{"formula": "tetragonal Ag2 Mn1 O2 Se2 Sr2", "sg": "I4/mmm", "xc": "SOGGA11", "conventional cell volume [Å³]": 346.8, "number of atoms in the cell": 18}
{"formula": "Zr4IrRh2Co", "sg": "Pm", "xc": "DFT (PBEsol)", "conventional cell volume (8 atoms) [Å³]": 138.1, "volume per atom [Å³]": 17.26}
{"formula": "kyanite (Al2SiO5)", "sg": "P-1", "xc": "DFT (PBE)", "conventional cell volume (32 atoms) [Å³]": 303.4}
{"formula": "orthorhombic Cu1 Li2 P1 S4", "sg": "Aem2", "xc": "PET-OMat-S+D3(BJ) (machine-learned potential)", "conventional cell volume [Å³]": 570.6, "number of formula units Z": 4, "volume per atom [Å³]": 17.83}